Simulation summary

trigonal Ti2Si2MoC5 [P3m1, No. 156], P3m1-ordered, unlike-pair fraction 25% by BLYP → DOS within ~0.4 eV of EF 0.326 states/eV per atom
trigonal ScInGaN3 [P3m1, No. 156], external pressure of 12 GPa by GW (G0W0 from HSE06) → calculated smallest direct gap 3.422 eV
monoclinic MoReS3Te [Pm, No. 6], Sb_Mo defect (3-fold site), 1-in-4 replacement by SOGGA (remark: doubtful: it includes the strain energy of another functional's geometry) → substitutional energy 3.34 eV
monoclinic Tl4O3 [P21/m, No. 11] by HSE06 hybrid DFT → calculated minimum direct band gap 1.54 eV, calculated Eg (with SOC) 1.20 eV, calculated minimum vertical band gap in the presence of SOC 1.48 eV
monoclinic GdCd7Zn8AsTe7Se8 [Cm, No. 8] by r2SCAN+rVV10 (remark: the magnetic order is undecided) → net magnetic moment μ 0.22 Bohr magnetons per atom
monoclinic C12H16CaK2N12O16 [C2/m, No. 12] by r2SCAN+rVV10 → conduction-band effective mass at 22° from the normal to the (001) plane 1.4 mₑ, electron effective mass me* at 8° to [10−1] 11 mₑ, me*[010] 30 mₑ
trigonal LaCoPoO6 [P312, No. 149] by PET-MAD-S 1.6 (machine-learned potential) → V/N 13.6 Å^3/atom
monoclinic ordered K1.5Li0.5PdO3 [C2/m, No. 12] by HSE06 hybrid DFT → calculated Eg 2.97 eV
tetragonal BaMgPt2Zn [I-4m2, No. 119] by r2SCAN meta-GGA → reflectance at 450 nm 47 %, reflectance at 550 nm 47 %, reflectance at 633 nm 48 %, reflectance at 650 nm 47 %
Cs2AgHgCl6 [I4/mmm] by r2SCAN+rVV10 → C11 37.3 GPa, C12 16.5 GPa, C13 10.8 GPa, C33 46.2 GPa, C44 9.5 GPa, C66 18.7 GPa
tetragonal ScZr2Cu3 [P4/mmm, No. 123] by r2SCAN meta-GGA → calculated Eg 0.00 eV
tetragonal CaAg6Ge2 [P4/mmm, No. 123] by r2SCAN meta-GGA → principal EFG component Vzz at the Ca site 0.62 ×10²¹ V/m², Ca-site field-gradient asymmetry parameter 0.00, Ca NQCC (absolute value) 0.609 MHz, highest Ca NQR frequency 0.131 MHz, principal EFG component Vzz at the Ge site 5.49 ×10²¹ V/m², Ge-site field-gradient asymmetry parameter 0.00
hexagonal SrZn5 [P6/mmm, No. 191], (10-11) slab, top layer half a plane of Zn, then Zn and SrZn2 by r2SCAN meta-GGA → out-of-plane displacement of outer zinc atoms (positive away from the slab centre) -0.21 Å
tetragonal CaZrRh [P4/nmm, No. 129] by r2SCAN meta-GGA → number of 4d electrons per zirconium atom in filled states 3.1, DOS-weighted average of E − EF over occupied Zr 4d states -2.23 eV, number of 4d electrons per rhodium atom in filled states 8.5, DOS-weighted average of E − EF over occupied Rh 4d states -2.82 eV
HgAt2 [I-42d] by PET-MAD-S 1.6 (machine-learned potential) → wavenumber of the lowest-lying optical phonon at the Brillouin zone centre (negative if imaginary) 17.73 1/cm
tetragonal SrCuAuGe2 [I-4m2, No. 119] by r2SCAN meta-GGA → number of 3d electrons per copper atom in filled states 9.8, DOS-weighted average of E − EF over occupied Cu 3d states -2.98 eV, number of 5d electrons per gold atom in filled states 9.6, DOS-weighted average of E − EF over occupied Au 5d states -5.22 eV, number of 4s electrons per germanium atom in filled states 1.6, DOS-weighted average of E − EF over occupied Ge 4s states -8.73 eV